DFT results

With hybrid DFT (HSE06), we obtain for Mg2NiLi in Fm-3m a formation energy of -0.1 eV per atom.
With DFT (r2SCAN), we obtain for Y4BSeS2 in I-4m2 a formation energy of -1.8 eV per atom.
With DFT (r2SCAN), we obtain for Ag2Ba in #191 a formation energy of -0.3 eV per atom.
Calculations on Al3InSb4 in #31 with HSE06+D3 yield a formation energy of -0.2 eV per atom.
Calculations on Pt3MgY2Si4 in #115 with DFT (r2SCAN) yield a formation energy of -1.0 eV per atom.
Calculations on In5Pt in #140 with DFT (r2SCAN) yield a formation energy of -0.3 eV per atom.
With DFT (r2SCAN), we obtain for Pt8Rh2Fe in #12 a formation energy of -0.1 eV per atom.
Calculations on Zn2Ti4O in #227 with DFT (r2SCAN) yield a formation energy of -1.0 eV per atom.
With r2SCAN+rVV10, we obtain for C18H20Br2N4O6 in #2 a formation energy of -0.3 eV per atom.
With revTPSS, we obtain for NaCl-type strontium monosulfide a formation energy of -2.3 eV per atom. Experiment gives it a formation enthalpy of -472.4 kJ/mol (298 K).
Calculations on IrLa2 in #136 with DFT (r2SCAN) yield a formation energy of -0.7 eV per atom.
With RPA@r2SCAN, we obtain for Au2HfMg in #225 a formation energy of -0.5 eV per atom.